Formula; Symmetry; System; Method; Result
Mn9Fe4O24; Cm; -; r²SCAN+U; magnetisation 0.48 T
manganese oxide Mn₅O₈; R3̄; transition: Curie; r²SCAN+U fit to orders; "mean-field Curie temperature by the fit to orders 412 K; Curie-Weiss temperature by the fit to orders 382 K; magnon bandwidth by the fit to orders 106 meV; spin-wave stiffness by the fit to orders 81 meV Å²"